Computed values

Calculations on CaAu4ZnGa2 [R-3m, rhombohedral] with DFT-r2SCAN yield a nearest-neighbour Au–Ga distance of 2.58 Å, a nearest-neighbour Au–Zn distance of 2.65 Å and a nearest-neighbour Ca–Au distance of 3.14 Å. Calculations on PtN2S2 [C2/m, monoclinic] with r²SCAN+rVV10 yield a nearest-neighbour N–N distance of 1.09 Å and a nearest-neighbour Pt–S distance of 2.39 Å.